SevenNet-l3i5 (machine-learned potential) gives ScMnGa (P4/nmm) a cell volume per atom of 17 Å3/atom.
B3LYP gives C15 NbCr2 an a-axis length of 6.936 Å. Measurements on NbCr2 (Fd-3m) find a = 6.99 Å (MgCu2 type).
PET-OMAD-S (machine-learned potential) gives AlSb (F-43m) (+1.5% biaxial strain in the (110) plane, other dimensions held) an E_strain of 4.925 meV/atom and a mean in-plane normal stress in the tension-positive convention of 1.808 GPa.
DFT-r2SCAN predicts that MnCo3B4 (Pm) has an E_f of -0.3 eV per atom.
DFT-r2SCAN predicts that Sr2PdCmO6 (P21/c) has a Drude plasma frequency of 1.64 eV, an rms band velocity at the Fermi level of 1.92 ×10⁵ m/s, a ρ_0λ product of 39.8 ×10⁻¹⁶ Ω m², a minimum plasma energy ħω_p of 1.55 eV, a largest intraband plasma frequency of 1.72 eV and a resistivity–mean free path product along the best axis of 35.8 ×10⁻¹⁶ Ω m².
DFT-r2SCAN gives SrZn3Ga2 (C2/m) an electron occupation of the 3d subshell per zinc atom of 10, a band center ε_3d − E_F of occupied Zn states of -7.57 eV, an electron occupation of the 4s subshell per gallium atom of 1.5, a band center ε_4s − E_F of occupied Ga states of -6.44 eV, an electron occupation of the 4p subshell per gallium atom of 3.3 and a band center ε_4p − E_F of occupied Ga states of -2.52 eV.
DFT-r2SCAN predicts that Sr3Au9Sn2 (Immm) has an average net Bader charge per Sr atom of 1.47 e, an average net Bader charge per Au atom of -0.60 e and an average net Bader charge per Sn atom of 0.49 e.
DFT-r2SCAN predicts that Ni4Pt3 (I4/mmm) has an average net Bader charge per Ni atom of 0.23 e and an average net Bader charge per Pt atom of -0.30 e.
HSE06 + SOC gives p-type transport in KZn2(BO3)Cl2 (R32) a (S²σ/τ)_max at room temperature of 13 ×10¹⁰ W/(m K² s), a (S²σ/τ)_max at T = 600 K of 21 ×10¹⁰ W/(m K² s) and a (S²σ/τ)_max at T = 900 K of 24 ×10¹⁰ W/(m K² s).
DFT-r2SCAN gives HfV2Co (P21/m) a maximum local magnetic moment of 1.31 Bohr magnetons, a μ_0M_s of 0.00 T and a spin polarization ratio at the Fermi energy (absolute value) of 0.00 %.
DFT-HSE06 predicts that K2HfTaO6 (Fm-3m) has an E_f of -2.6 eV per atom.
r2SCAN+rVV10 predicts that RbBrCl2 (R-3m) has a shear modulus G of 8.3 GPa, an elastic modulus of 21.5 GPa, a transverse contraction ratio of 0.29, a density ρ of 3.36 g cm⁻³, a bulk modulus (K) of 17.2 GPa and a universal anisotropy index A^U of 2.8.
HSE06 + SOC predicts that Cu2HgSnSe2S2 (Fmm2) has an intrinsic Seebeck coefficient along the a axis at room temperature of -605 μV/K, an intrinsic Seebeck coefficient along the a axis at 600 K of -284 μV/K, an intrinsic Seebeck coefficient along the a axis at 900 K of -175 μV/K, an intrinsic b-axis thermopower at room temperature of -788 μV/K, an intrinsic b-axis thermopower at 600 K of -365 μV/K and an intrinsic b-axis thermopower at 900 K of -226 μV/K.
DFT-r2SCAN gives CaCuAl6 (P4/mmm) a shear modulus G of 50.9 GPa, an elastic modulus of 125 GPa, a transverse contraction ratio of 0.23, a density ρ of 2.95 g cm⁻³, a bulk modulus (K) of 75.6 GPa and a universal anisotropy index A^U of 0.29.
DFT-r2SCAN gives Ba3OsN3 (P63/m) a density ρ of 6.58 g cm⁻³, an energy relative to competing phases of -104 meV/atom and a cohesive energy of 4.79 eV per atom.
DFT-r2SCAN gives Er3CuGeS7 (P63) (at 600 K) a phonon frequency below which 50% of the heat is carried of 36 cm-1 and a phonon frequency below which 90% of the heat is carried of 73 cm-1.
r2SCAN+rVV10 predicts that amorphous Ta50Ti30Pb20 oxide (remark: a learned potential made the glass; this method failed its lab check; its conductivities tend to be low) has a κ_AF(300 K) of 0.679 W/mK and a thermal diffusivity at room temperature of 0.302 mm²/s.
DFT-r2SCAN gives ZrSn2O6 (P-31m) a density ρ of 6.41 g cm⁻³, an energy relative to competing phases of 99 meV/atom and a cohesive energy of 5.64 eV per atom.
r2SCAN+U predicts that BaLa3Cr3TiO12 (P2/c) has a cell volume per atom of 12 Å3/atom.
DFT-HSE06 predicts that AlSiCN (P3m1) (+2.4% biaxial strain in the (0001) plane) has a calculated electronic band gap of 4.6 eV.
DFT-r2SCAN gives Zr2RuSi2 (Immm) a lowest zone-centre optic mode frequency (negative when imaginary) of 149.8 cm-1.
HSE06 + SOC predicts that electron carriers in tetragonal CsPb2Cl5 (I4/mcm) has a thermopower at room temperature for a doping level of 1e+18 cm⁻³ of -547 μV/K, a thermopower at room temperature for a doping level of 1e+19 cm⁻³ of -349 μV/K, a thermopower at room temperature for a doping level of 1e+20 cm⁻³ of -161 μV/K and a thermopower at room temperature for a doping level of 1e+21 cm⁻³ of -68 μV/K.
DFT-r2SCAN gives CePrN2 (R-3m) a Bader volume averaged over Ce sites of 17.8 Å^3, a Bader volume averaged over Pr sites of 18.8 Å^3 and a Bader volume averaged over N sites of 15.5 Å^3.
TPSS gives nitronium nitrate (N2O5) a calculated smallest direct gap of 1.266 eV.
r2SCAN+U predicts that TlMnZrF7 (Cmcm) has a 11 component of the elastic stiffness tensor in Voigt notation of 152 GPa, a 12 component of the elastic stiffness tensor in Voigt notation of 45.3 GPa, a 13 component of the elastic stiffness tensor in Voigt notation of 34.0 GPa, a 22 component of the elastic stiffness tensor in Voigt notation of 95.1 GPa, a 23 component of the elastic stiffness tensor in Voigt notation of 37.1 GPa and a 33 component of the elastic stiffness tensor in Voigt notation of 163 GPa.
r2SCAN+rVV10 predicts that ordered Hg0.5Cd0.5Se (Cm) has a 11 component of the elastic stiffness tensor in Voigt notation of 75.4 GPa, a 12 component of the elastic stiffness tensor in Voigt notation of 41.5 GPa, a 13 component of the elastic stiffness tensor in Voigt notation of 45.0 GPa, a 22 component of the elastic stiffness tensor in Voigt notation of 71.4 GPa, a 23 component of the elastic stiffness tensor in Voigt notation of 45.7 GPa and a 33 component of the elastic stiffness tensor in Voigt notation of 68.8 GPa.
r2SCAN+U+rVV10 predicts that Cr(SO4)2Br (C2/m) has an E_f of -1.3 eV per atom.
DFT-r2SCAN predicts that ordered Ba0.5Sr0.5Zn2 (Imm2) has a maximum ρλ over the transport axes of 33.0 ×10⁻¹⁶ Ω m².
r2SCAN shifted to the HSE06 gap gives BaPtV2O8 (P-3) a threshold energy for direct absorption of 1 per micrometer of 3.69 eV, a calculated optical absorption onset relative to E_g of 0.07 eV, a threshold energy for direct absorption of 10 per micrometer of 3.75 eV, an α at 589 nm (direct transitions only) of 0.00 per μm and a theoretical maximum power conversion efficiency of a 0.5 μm thick solar cell from direct absorption of 0.6 %.
r2SCAN+rVV10 predicts that SrCuSb2 (P4/nmm) has a shortest Cu–Sb bond length of 2.61 Å, a closest Sb–Sb contact distance of 3.11 Å and a shortest Sr–Sb bond length of 3.35 Å.
DFT-r2SCAN predicts that 6H-Ba3SmRu2O9 has an electron density-of-states effective mass of 2.4 m₀, an effective density of states in the conduction band at room temperature of 9.1e+19 cm⁻³, an energy of the next same-spin conduction band above the lowest conduction band of 0.06 eV, a hole effective mass of 12 m₀, a density of states effective mass of holes of 10 m₀ and an effective density of states for holes at room temperature of 8.4e+20 cm⁻³.
DFT-r2SCAN gives VNi4Zn3 (P4/mmm) a maximum ρλ over the transport axes of 10.4 ×10⁻¹⁶ Ω m².